{"compound": "L10 FePt", "space_group": "P4/mmm", "method": "PBEsol+DMFT at 600 K with a fixed double counting, paramagnetic", "paramagnet's gap by DMFT [eV]": 0.0, "largest instantaneous local moment along one axis by DMFT [μB]": 2.87, "paramagnet's largest lasting local moment along one axis by DMFT [μB]": 2.66}
{"compound": "cubic NaSrAlH6", "space_group": "F-43m, No. 216", "method": "r2SCAN+D4", "remark": "without LO-TO splitting", "top optical phonon [cm-1]": 1591}
{"compound": "tetragonal ordered CaAg2In0.5Al1.5", "space_group": "P-4m2, No. 115", "method": "r2SCAN", "quadrupole coupling size (In) [MHz]": 76.4, "highest NQR line (In) [MHz]": 12.7}
{"compound": "tetragonal TiNbMnRu", "space_group": "P4mm, No. 99", "method": "r2SCAN", "elastic constant (C11) [GPa]": 442, "elastic constant (C12) [GPa]": 115, "elastic constant (C13) [GPa]": 122, "elastic constant (C33) [GPa]": 443, "elastic constant (C44) [GPa]": 78.2, "elastic constant (C66) [GPa]": 87.1}
{"compound": "chalcopyrite AgGaSe2(1 0 1) slab", "space_group": "I-42d, No. 122", "system": "Se-terminated, with Ga beneath and, on the other side, Ag-terminated, with Se beneath", "method": "r2SCAN+rVV10", "mean surface energy [J/m²]": 0.49, "mean tensile surface stress averaged over directions [N/m]": 0.1}
{"compound": "tetragonal Sr2Ir3CuSn4", "space_group": "P-4m2, No. 115", "method": "r2SCAN", "unscreened plasma energy of free electrons [eV]": 3.86, "least unscreened plasma energy over polarisations [eV]": 2.37, "lowest plasmon [eV]": 12.88, "plasmonic quality −ε1/ε2 at 633 nm": 0.52, "sunlight absorbed by an opaque piece [%]": 37, "daylight through a 10 nm film [%]": 37}
{"compound": "NaSr3NbO6", "space_group": "R-3c", "system": "at 600 K", "method": "r2SCAN", "frequency below which heat is carried in 100 nm grains (50%) [cm-1]": 65, "frequency below which heat is carried in 100 nm grains (90%) [cm-1]": 224}
{"compound": "glassy silicon lanthanum strontium oxide (Si0.56La0.35Sr0.09O1.735)", "method": "r2SCAN+rVV10", "remark": "a learned potential made the glass", "harmonic heat capacity (100 K) [J/(g K)]": 0.209, "harmonic heat capacity (150 K) [J/(g K)]": 0.300, "harmonic heat capacity (200 K) [J/(g K)]": 0.370, "harmonic heat capacity (250 K) [J/(g K)]": 0.425, "harmonic heat capacity (300 K) [J/(g K)]": 0.470, "harmonic heat capacity (400 K) [J/(g K)]": 0.533}
{"compound": "LiTl3Te2", "space_group": "Ibam", "method": "r2SCAN+rVV10", "states at Fermi level with spin-orbit coupling [per eV per atom]": 0.01}
{"compound": "orthorhombic Sr2Zn2Si3", "space_group": "Cmcm, No. 63", "method": "r2SCAN", "permittivity at 633 nm (ε1)": 12, "permittivity at 633 nm (ε2)": 16}
{"compound": "rhombohedral CsYS2", "space_group": "R3m, No. 160", "method": "rSCAN", "calculated smallest direct gap [eV]": 3.220}
{"compound": "cubic Ru9Zn7Sb8", "space_group": "Fm-3m, No. 225", "system": "Sn incorporated on the Sb sublattice (4-fold site), 1 in 8", "method": "PBEsol", "substitution energy [eV]": 0.45}
{"compound": "AgIn5Se8", "space_group": "P-42m", "system": "In vacancy, site 1b at 0.5 0.5 0.5, in the growth that favours it most", "method": "r2SCAN+rVV10 with HSE06 band edges", "remark": "further charges may be stable", "formation energy with Fermi level in mid gap [eV]": 1.70}
{"compound": "tetragonal Nb3Mn3N", "space_group": "I41md, No. 109", "method": "r2SCAN", "elastic constant (C11) [GPa]": 325, "elastic constant (C12) [GPa]": 79.2, "elastic constant (C13) [GPa]": 67.0, "elastic constant (C33) [GPa]": 326, "elastic constant (C44) [GPa]": 110, "elastic constant (C66) [GPa]": 128}
{"compound": "hexagonal Hf2PtAl3", "space_group": "P63/mmc, No. 194", "method": "r2SCAN", "states at Fermi level with spin-orbit coupling [per eV per atom]": 0.58, "cohesive energy with spin-orbit coupling [eV/atom]": 5.49}
{"compound": "monoclinic ordered Cs1.5Na0.5AgBi", "space_group": "Pm, No. 6", "method": "r2SCAN+rVV10", "volume [Å³/atom]": 39.4}